DFT results

## IrPt5ZnAl [P4/mmm]
r2SCAN results
volume of the conventional unit cell (8 atoms): 117.0 Å³

## PbInSeBr [#160]
r2SCAN results
unit cell volume (hexagonal axes): 784.8 Å³
number of formula units Z: 6

## Ag5Cu4 [#69]
MEAM (force field) results
unit-cell volume: 524.9 Å³
number of formula units Z: 4

## SnPtSe4 [#12]
PBE+D3(BJ) results
volume of the unit cell: 274.7 Å³
number of formula units Z: 2

## Ni5PdC2 [#5]
PBEsol results
conventional cell volume: 161.3 Å³
number of atoms in the cell: 16
volume per atom: 10.08 Å³

## lead hafnate (PbHfO3) [#99]
LDA results
unit-cell volume: 68.49 Å³
number of formula units Z: 1
volume per atom: 13.70 Å³

## KCdSb [Pnma]
r²SCAN+rVV10 results
unit cell volume: 356.4 Å³
number of atoms in the cell: 12

## ordered In0.5Al0.5P [#122]
revTPSS results
conventional cell volume: 366.7 Å³
number of atoms in the cell: 16

## lanthanum lutetium oxide (LaLuO3) [#161]
r2SCAN results
volume of the unit cell (hexagonal axes): 450.0 Å³
number of atoms in the cell: 30

## Na2InGaTe4 [#38]
HSE06 results
unit-cell volume: 579.8 Å³
number of atoms in the cell: 16
volume per atom: 36.24 Å³

## ScMg2Sb [#123]
PBEsol results
unit cell volume (4 atoms): 85.18 Å³

## LiAgIn2Se3S [#1]
MACE-MPA-0+D3(BJ) (machine-learned potential) results
unit-cell volume (8 atoms): 205.5 Å³

## ordered W0.5Mo0.5Pt [#25]
r2SCAN results
unit cell volume: 60.76 Å³
number of atoms in the cell: 4

## La3Zr3In2C2 [#115]
r2SCAN results
conventional cell volume: 233.9 Å³
number of atoms in the cell: 10

## MgYAuCd [F-43m]
PBE results
unit cell volume (16 atoms): 350.5 Å³

## PtCu2Al2 [#156]
PET-MAD-S 1.6 (machine-learned potential) results
unit cell volume (5 atoms): 73.41 Å³

## Pb3Zr2SnO9 [#99]
PBEsol results
volume of the conventional unit cell (Z = 1): 212.6 Å³

## TiMo3S2Se6 [#156]
r²SCAN+D3(BJ) results
cell volume: 241.2 Å³
number of atoms in the cell: 12

## La2Pd2GeAs [#187]
rev-vdW-DF2 results
unit cell volume: 138.2 Å³
number of atoms in the cell: 6

## NbV2Co3 [#160]
LDA results
unit cell volume (hexagonal axes): 213.1 Å³
number of atoms in the cell: 18
volume per atom: 11.84 Å³

## V10Ge3Si3 [#189]
r2SCAN results
unit cell volume: 215.6 Å³
number of formula units Z: 1
volume per atom: 13.47 Å³

## ordered Ga0.5Al0.5N [#156]
PW91 results
cell volume V: 45.16 Å³
number of atoms in the cell: 4

## BaPdRhCd [Pmn21]
PET-OMat-S (machine-learned potential) results
unit-cell volume: 212.2 Å³
number of formula units Z: 2

## Sr2HfTiO6 [Amm2]
MACE-MPA-0 (machine-learned potential) results
unit-cell volume: 268.8 Å³
number of formula units Z: 2
volume per atom: 13.44 Å³